Calculations on Ta2Ti2GeSi in P4mm with r2SCAN-L yield a cell volume V of 95.40 Å³, a number of formula units Z of 1 and a volume per atom of 15.90 Å³.

Calculations on cubic BaCl<sub>2</sub> with r2SCAN+rVV10 yield a cell volume V of 387.6 Å³, a number of formula units Z of 4 and a volume per atom of 32.30 Å³.

With PBE+U, we obtain for NaMn4Co3O12 in Im-3 a cell volume V (Z = 2) of 398.4 Å³.

With r2SCAN, we obtain for CdHg2STe2 in Imm2 a cell volume V (Z = 2) of 383.5 Å³ and a volume per atom of 31.96 Å³.

With r2SCAN, we obtain for trigonal TmErO2S in P3m1 a cell volume V (Z = 1) of 78.25 Å³ and a volume per atom of 15.65 Å³.

With PBEsol, we obtain for GeSi in Pmma, #51 a cell volume V (4 atoms) of 85.76 Å³.

With rVV10, we obtain for NbWS3Se in P21/m a cell volume V (12 atoms) of 241.4 Å³ and a volume per atom of 20.11 Å³.

Calculations on GeSb<sub>2</sub>Te<sub>4</sub> in R3m, #160 with r2SCAN+D4 yield a cell volume V (hexagonal axes, Z = 3) of 661.7 Å³ and a volume per atom of 31.51 Å³.

Calculations on CoFe<sub>3</sub>Ta<sub>2</sub> in P6<sub>3</sub>/mmc, #194 with r2SCAN yield a cell volume V (12 atoms) of 160.1 Å³.

Calculations on NiPS in P213 with PBE yield a cell volume V (Z = 4) of 171.1 Å³.

With r2SCAN, we obtain for Li2Ba4SrGa2P4H2S2 in Imm2 a cell volume V of 744.9 Å³, a number of formula units Z of 2 and a volume per atom of 21.91 Å³.

Calculations on AgIn<sub>3</sub>K<sub>2</sub>Se<sub>6</sub> in C2/c, #15 with revPBE+D3 yield a cell volume V of 2852 Å³ and a number of atoms in the cell of 96.

With r2SCAN, we obtain for Ga<sub>10</sub>O<sub>20</sub>PtSr<sub>3</sub> in C2/m, #12 a cell volume V (Z = 2) of 882.6 Å³.

Calculations on BaMg4AgIn2 in R-3m with r2SCAN yield a cell volume V (hexagonal axes, 24 atoms) of 628.3 Å³ and a volume per atom of 26.18 Å³.

With PET-OMAD-S (machine-learned potential), we obtain for hexagonal NTa<sub>2</sub> in P-31m, #162 a cell volume V of 117.9 Å³ and a number of atoms in the cell of 9.

Calculations on Cu<sub>4</sub>Li<sub>3</sub>NaS<sub>4</sub> in C2/m, #12 with HSE06 yield a cell volume V of 374.6 Å³ and a number of atoms in the cell of 24.